crystal & method & remark & result \\
\hline
monolayer palladium diselenide on a Ti$_{3}$C$_{2}$Cl$_{2}$ electrode & r2SCAN+rVV10 with HSE06 band edges & this method failed a lab check: a barrier's change between two contacts, against spectra & n-type barrier height 0.909 eV; p-type barrier height 1.34 eV \\
palladium (111) coating on hafnium oxide (001) (baddeleyite type) & r2SCAN+rVV10 with HSE06 band edges & - & n-type barrier height 2.21 eV \\